Calculated properties

Compound & Space group & Case & Theory & Remark & Result \\
\hline
monoclinic PbMnBr4 & P2/m & two-dimensional (2D) nanosheet, 1L & r²SCAN+D3(BJ) & - & cleavage energy 0.19 J/m^2 \\
trigonal Pd2Pt3Ag & P-3m1 & - & r2SCAN meta-GGA & - & single-crystal elastic constant C11 335 GPa; single-crystal elastic constant C12 158 GPa; single-crystal elastic constant C13 151 GPa; single-crystal elastic constant C33 295 GPa; single-crystal elastic constant C44 39.3 GPa; single-crystal elastic constant C14 -13.3 GPa \\
tetragonal YCoSb2(101) surface & P4/nmm & slab thickness = 7.8 Å & HSEsol & doubtful & vacuum work function 4.37 eV \\
orthorhombic Cu2MgSiSe4 & Pmn21 & - & r2SCAN meta-GGA & - & band-gap shift per unit pressure 72.1 meV/GPa; computed dE_g/d ln V -4.70 eV; computed a_V (lowest direct gap) -4.70 eV; bulk modulus 65.3 GPa \\
tetragonal Co2ZnAl & P4/mmm & - & r2SCAN meta-GGA & - & DOS at E_F 0.44 per eV per atom \\
AgCd2InS4 & I-42m & -1.5% biaxial strain in the (001) plane & GGA-PBEsol & - & lowest q = 0 optical phonon frequency ν_opt (minus sign if imaginary) 42.10 1/cm \\
CeInOSe2 & P4/nmm & - & HSE06 hybrid DFT & - & computed bandgap 0.00 eV \\
CeTh3S8 & I4/mmm & - & r2SCAN meta-GGA & - & electron density-of-states effective mass 24 mₑ; N_C (300 K) 2.9e+21 per cm³; energy separation between the two lowest conduction bands 0.00 eV; effective hole mass 0.74 mₑ; density-of-states mass m_d* for holes 3.5 mₑ; N_v at 300 K 1.6e+20 per cm³ \\
P4/mbm Hf3Ge2(110) on Cmcm FeAl6(001) & - & - & r²SCAN+rVV10 & - & ideal work of separation 3.20 J/m^2; minimum distance across the interface d_min 2.48 angstrom; contact potential difference (CPD) 0.02 eV \\
triclinic BaAl2GeS6 & P1 & - & r2SCAN meta-GGA & - & net spin moment 0.00 μB per atom \\
tetragonal LaBi2O4Br & P4/mmm & +0.8% [100] uniaxial strain & r2SCAN meta-GGA & - & lattice constant c 9.387 angstrom; ρ 7.813 g cm⁻³; avg. NN distance r_NN 2.443 angstrom; shortest Bi nearest-neighbour distance 2.249 angstrom; distance from bismuth to the furthest atom in its first coordination sphere 2.261 angstrom; mean lateral strain ε_lat -0.259 % \\
monoclinic Bi6MgO8(SO4)2 & C2 & V_O, Wyckoff site 2b, x = 0, y = 0.28, z = 0.5 & HSE06 hybrid DFT & - & (+2/0) transition level above the valence band 2.68 eV; (+2/0) transition level below the conduction band 1.62 eV \\
GaAs (gallium monoarsenide) & - & S_As–V_As center & HSE06 hybrid DFT & the host may rearrange around S_As–v_As(0); S_As–v_As(-1) can rearrange into a lower defect; the host may rearrange around S_As–v_As(-1); S_As–v_As can rearrange into a lower defect & (0/-1) acceptor level above the valence band 1.30 eV; (0/-1) acceptor level below the conduction band 0.05 eV \\
Pb3CdSe4 & R-3m & - & r²SCAN shifted to the HSE06 gap with spin–orbit coupling & - & real part of the refractive index at 589 nm with the electric field perpendicular to c 4.80; n (E ∥ c, λ = 589 nm) 5.02 \\
hexagonal Zr2IrAl3 & P63/mmc & - & r2SCAN meta-GGA & - & computed bandgap 0.00 eV \\
SrNiCu & P-6m2 & - & r2SCAN meta-GGA & - & volume per atom 20.8 Å³ per atom \\